1. tetragonal CoKNaF₄ in #107: vdW-DF (remark: another spin order may be lower) total spin moment per formula unit 3.00 μB
2. trigonal Ni₂K₂Si₂O₇ in #162: r2SCANh total spin moment 0.00 μB/formula unit
3. LaVO3 in R-3c: DFT-r2SCAN (remark: other calculations of this phase find no net moment) net magnetic moment 2.0 μB/formula unit
4. NbSiTe in P4/nmm: DFT-r2SCAN net moment per formula unit 0.00 μB